First-principles data

[HISS] Rh₂FeGa [P4/mmm]: unit cell volume (4 atoms) = 53.42 Å³
[r2SCAN+rVV10] Tl₂AuAsSe₄ [C2]: unit cell volume (16 atoms) = 456.2 Å³
[PBEsol] HgSb2Se2Cl2 [C2/m]: unit cell volume (Z = 2) = 382.3 Å³
[MACE-MPA-0 (machine-learned potential)] MgZn₅S₃Se₃ [Pm]: unit cell volume = 269.7 Å³, number of formula units Z = 1
[r2SCAN] Li₂CoAs [P4/nmm]: unit cell volume = 99.68 Å³, number of formula units Z = 2
[r2SCAN] B₃P₂As [Imm2]: unit cell volume (Z = 2) = 147.4 Å³
[SevenNet-l3i5 (machine-learned potential)] Hf₃TiO₈ [P-43m]: unit cell volume = 130.5 Å³, number of formula units Z = 1
[r2SCAN+D3(BJ)] WMoS₂Se₂ [Pm]: unit cell volume (12 atoms) = 230.8 Å³, volume per atom = 19.24 Å³